DFT results

* ScNbPd2Sn2 (Pmn21), at 300 K: r2SCAN phonon frequency at which cumulative κ_lat reaches 50% of the total 52 1/cm, phonon frequency at which cumulative κ_lat reaches 90% of the total 101 1/cm
* monoclinic Cu2KIBrCl (P21/m): HSE06 calculated bandgap 3.41 eV
* La2CuAu (Pmc21): r2SCAN (remark: metallic, and in good metals electrons carry most of the heat) K/G 3.65, longitudinal sound velocity v_L 3.15 km/s, transverse sound velocity 1.41 km/s, average elastic wave velocity v_m 1.59 km/s, Debye temperature 159 K, κ_min 0.38 W/m-K
* Ca2Br7Cl (P1): r2SCAN+D4 average high-frequency dielectric constant 4.479, direction-averaged n(0) 2.116
* tetragonal SnCaRb2Te4 (I-42m): PET-OMAD-S+D3(BJ) (machine-learned potential) bulk modulus 25 GPa
* monoclinic CuNaO2 (C2/m): r2SCAN theoretical density 4.34 g/cm^3, formation energy with respect to competing phases -83 meV atom⁻¹, cohesive energy E_c 3.81 eV atom⁻¹
* NbPd4 (I4/m), -0.5% biaxial strain in the (001) plane: r2SCAN atomic volume 15.2 Å³/atom
* Mg2(BO3)F (Pnma), F on O's site, site 4c at 0.03 0.25 0.86: r2SCAN with HSE06 band edges 0–0 transition energy for hole capture starting from charge state -1 4.42 eV, lattice relaxation energy for hole capture by the -1 charge state 2.30 eV, average phonon energy for hole capture in charge state -1 98 meV, lower bound on the Huang–Rhys factor S for hole capture in charge state -1 23.5, classical barrier for nonradiative hole capture in charge state -1 0.49 eV, PL peak position for radiative hole capture by the -1 charge state 2.13 eV
* hexagonal AgCu2Pd6 (P-6m2): r2SCAN average interband ε₂ between 800 and 2500 nm 31
* tetragonal YBiP2O8 (I-4m2): r2SCAN maximum polar-mode LO frequency ω_LO 1167 1/cm
* orthorhombic CoLaAs2 (Cmmm): r2SCAN atomic volume 20.6 Å³/atom
* tetragonal Sn3Pd4Sr2As (P-4m2): r2SCAN principal EFG component V_zz at the Sr site -0.97 ×10²¹ V/m², asymmetry parameter of the electric field gradient at Sr 0.02, absolute value of eQV_zz/h at the strontium nucleus 7.16 MHz, highest nuclear quadrupole resonance frequency of strontium 1.19 MHz, principal EFG component V_zz at the As site -10.8 ×10²¹ V/m², asymmetry parameter of the electric field gradient at As 0.00
* trigonal TiNb2SiC4 (P3m1): PBEsol heat of formation 0.01 eV atom⁻¹
* MgZn2-type Re2Tm, pair of Re_Tm and Tm_Re antisite defects, charge: 0: r2SCAN close anti-site pair energy 4.10 eV
* NdFe4Sb12 (Im-3): r2SCAN bulk modulus 76 GPa
* tetragonal SnCd2SiAs4 (I-4), lithium incorporated on the cadmium sublattice (LiCd), site 2c at 0 0.5 0.25, in the growth that favours it most: r2SCAN+rVV10 with HSE06 band edges defect formation enthalpy with the Fermi energy at midgap 0.32 eV
* tetragonal AgCu3Ca2P4 (P-4m2): r2SCAN distance between the nearest copper and phosphorus atoms 2.28 Å, distance between the nearest silver and phosphorus atoms 2.52 Å, distance between the nearest calcium and phosphorus atoms 3.07 Å
* rhombohedral Pb3AsO4Br3 (R3m): r2SCAN+rVV10 heat of formation -1.29 eV atom⁻¹
* monoclinic Sn2BaTl2Te4 (C2/m): PBEsol (remark: doubtful) average high-frequency dielectric constant 17.86, direction-averaged n(0) 4.226
* hexagonal TiHfAsP (P-6m2): r2SCAN total DOS at the Fermi energy calculated with SOC 0.31 per eV per atom
* Ba2IrGa (R3m): r2SCAN+rVV10 Ba 5d projected DOS at the Fermi level (states/eV per Ba atom) 0.90, Ir 5d projected DOS at the Fermi level (states/eV per Ir atom) 0.60, Ga 4s projected DOS at the Fermi level (states/eV per Ga atom) 0.078, Ga 4p projected DOS at the Fermi level (states/eV per Ga atom) 0.64
* P-4m2 InGaP2(001) [zincblende (100)] on I-42d CdSnP2(100), fit 4: r2SCAN+rVV10 distance between the closest film and substrate atoms 2.49 Å
* hexagonal Al5C3N(0001) on top of tetragonal PbTiO3(100): r2SCAN+rVV10 work of interfacial separation 1.78 J/m^2, shortest nearest-neighbor distance across the interface 1.88 Å, interfacial dipole energy 0.12 eV
* tetragonal SnAuNi (I4/mmm), +1.5% uniaxial strain along [100], other dimensions held: HISS+SOC calculated bandgap 0.00 eV